{"formula": "C₁₆H₁₄N₄O₂S", "sg": "P1̄, no. 2", "xc": "r2SCAN+rVV10", "cell volume per atom [Å³ per atom]": 9.3}
{"formula": "Au1 S4 Sc6", "sg": "Cmcm, no. 63", "xc": "r2SCAN", "average QTAIM charge of Au [e]": -2.52, "average QTAIM charge of Sc [e]": 1.52, "average QTAIM charge of S [e]": -1.65}
{"formula": "RhSi deposited on c-BN(110)", "xc": "r2SCAN with HSE06 band edges", "remark": "this method failed its lab check", "Schottky barrier to the conduction band [eV]": 2.79, "Schottky barrier to the valence band [eV]": 3.00}
{"formula": "Ca1 Ge2 Zn2", "sg": "C2/m, no. 12", "xc": "r2SCAN", "3d orbital population per Zn atom (occupied states)": 10, "centre of gravity of the occupied Zn 3d states with respect to the Fermi energy [eV]": -8.08, "4s orbital population per Ge atom (occupied states)": 1.6, "centre of gravity of the occupied Ge 4s states with respect to the Fermi energy [eV]": -9.23, "4p orbital population per Ge atom (occupied states)": 3.9, "centre of gravity of the occupied Ge 4p states with respect to the Fermi energy [eV]": -3.43}
{"formula": "Bi1 F1 O6 Ta2", "sg": "Imma, no. 74", "xc": "r2SCAN", "net spin moment [μ_B/atom]": 0.00}
{"formula": "R3m Sb₂TeSe₂(0001) with a P4₂/mmc PtS(100) overlayer", "xc": "r2SCAN+rVV10 with HSE06 band edges", "conduction-band edge of the film above that of the substrate [eV]": 1.34}
{"formula": "Cu2 Gd1 In1", "sg": "Fm3̄m, no. 225", "xc": "r2SCAN", "wavenumber of the lowest-lying optical phonon at the Brillouin zone centre (negative if imaginary) [cm^-1]": 100.3}
{"formula": "Rb5NpO6", "sg": "C2/m", "xc": "r2SCAN", "K0 [GPa]": 36}